Simulation summary

crystal & symmetry & system & method & remark & result \\
\hline
tetragonal Al$_{3}$Rh$_{2}$Mn & #123 & +1% (110) biaxial strain & r2SCAN & without LO-TO splitting & top zone-centre optical mode 389 cm-1 \\
orthorhombic CrOF & #31 & - & HSE06+D3 & - & calculated E$_{g}$ (direct) 3.92 eV; mass density 4.66 g/cm3; energy relative to competing phases 85 meV per atom \\